r2SCAN run on Y3Zr2N4 (C2/m) finished: shear modulus = 111 GPa, Young's modulus = 270 GPa
r2SCAN run on AlAg2Mg4 (#166) finished: shear modulus = 16.1 GPa, Young's modulus = 43.9 GPa, Poisson ratio = 0.37, density = 4.06 g/cm³, hydrostatic bulk modulus = 53.3 GPa, universal anisotropy index = 6.7
r2SCAN run on FeCrSc2Si2C (#8) finished: shear modulus = 79.4 GPa, Young's modulus = 200 GPa, Poisson ratio = 0.26, density = 4.45 g/cm³, hydrostatic bulk modulus = 138 GPa, universal anisotropy index = 0.67
r2SCAN run on Rb3Ca2Cl7 (I4/mmm) finished: shear modulus = 11 GPa, Young's modulus = 29 GPa
r2SCAN run on Cu3AsSe2S2 (#5) finished: shear modulus = 30 GPa, Young's modulus = 80 GPa
r2SCAN run on AlNiCoSc2 (#44) finished: shear modulus = 48.0 GPa, Young's modulus = 127 GPa, Poisson ratio = 0.32, density = 4.93 g/cm³, hydrostatic bulk modulus = 120 GPa, universal anisotropy index = 0.82
PBEsol run on Hf3C2N (#71) finished: shear modulus = 205 GPa, Young's modulus = 488 GPa
r²SCAN+rVV10 run on CoOs(NH3)6(SCN)6 (P-1) finished: shear modulus = 6.7 GPa, Young's modulus = 18.3 GPa, Poisson ratio = 0.36, density = 2.31 g/cm³, hydrostatic bulk modulus = 21.9 GPa, universal anisotropy index = 1.5
r2SCAN run on Au2Sr2Ba (#11) finished: shear modulus = 12.2 GPa, Young's modulus = 32.1 GPa, Poisson ratio = 0.31, density = 6.48 g/cm³, hydrostatic bulk modulus = 27.7 GPa, universal anisotropy index = 0.76
r2SCAN run on FeMnAs4 (#10) finished: shear modulus = 79.7 GPa, Young's modulus = 189 GPa, Poisson ratio = 0.19, density = 6.84 g/cm³, hydrostatic bulk modulus = 96.1 GPa, universal anisotropy index = 0.90
r2SCAN run on BiGa2Sc8 (#12) finished: shear modulus = 30.8 GPa, Young's modulus = 80.0 GPa, Poisson ratio = 0.30, density = 4.81 g/cm³, hydrostatic bulk modulus = 66.0 GPa, universal anisotropy index = 2.5
r²SCAN+rVV10 run on KSe3 (C2) finished: shear modulus = 5.6 GPa, Young's modulus = 14.8 GPa, Poisson ratio = 0.32, density = 3.77 g/cm³, hydrostatic bulk modulus = 12.4 GPa, universal anisotropy index = 3.8
r2SCAN run on Bi3O3S (#148) finished: shear modulus = 25 GPa, Young's modulus = 59 GPa
r2SCAN run on monoclinic gadolinium molybdate finished: shear modulus = 29 GPa, Young's modulus = 78 GPa
r2SCAN run on Ir2TiMg3 (#227) finished: shear modulus = 58.2 GPa, Young's modulus = 149 GPa, Poisson ratio = 0.28, density = 7.99 g/cm³, hydrostatic bulk modulus = 113 GPa, universal anisotropy index = 0.20
r2SCAN run on AuY6S5 (#12) finished: shear modulus = 50.4 GPa, Young's modulus = 127 GPa, Poisson ratio = 0.26, density = 5.60 g/cm³, hydrostatic bulk modulus = 86.7 GPa, universal anisotropy index = 0.98
r2SCAN run on Ga2SiSe (#122) finished: shear modulus = 38.0 GPa, Young's modulus = 95.0 GPa, Poisson ratio = 0.25, density = 4.42 g/cm³, hydrostatic bulk modulus = 63.9 GPa, universal anisotropy index = 0.46
r2SCAN run on Sn2AlSr2 (#72) finished: shear modulus = 16.0 GPa, Young's modulus = 41.7 GPa, Poisson ratio = 0.30, density = 4.38 g/cm³, hydrostatic bulk modulus = 35.2 GPa, universal anisotropy index = 0.40
r2SCAN run on Ta2Ti4C5 (#12) finished: shear modulus = 171 GPa, Young's modulus = 411 GPa
r2SCAN run on InZrRh2 (#139) finished: shear modulus = 75.5 GPa, Young's modulus = 199 GPa, Poisson ratio = 0.32, density = 10.1 g/cm³, hydrostatic bulk modulus = 183 GPa, universal anisotropy index = 0.54
r2SCAN run on TiNb2Mo3 (Cmmm) finished: shear modulus = 44.5 GPa, Young's modulus = 125 GPa, Poisson ratio = 0.40, density = 8.82 g/cm³, hydrostatic bulk modulus = 207 GPa, universal anisotropy index = 1.4
r2SCAN run on AuAsOS (#4) finished: shear modulus = 7.9 GPa, Young's modulus = 20.0 GPa, Poisson ratio = 0.27, density = 5.78 g/cm³, hydrostatic bulk modulus = 12.1 GPa, universal anisotropy index = 2.2
r2SCAN run on Pd6Mn2Sb (#12) finished: shear modulus = 41.9 GPa, Young's modulus = 115 GPa, Poisson ratio = 0.37, density = 10.3 g/cm³, hydrostatic bulk modulus = 145 GPa, universal anisotropy index = 1.5
r2SCAN run on Sr2Pt4GeSi3 (P-4m2) finished: shear modulus = 41.5 GPa, Young's modulus = 112 GPa, Poisson ratio = 0.35, density = 9.91 g/cm³, hydrostatic bulk modulus = 124 GPa, universal anisotropy index = 1.3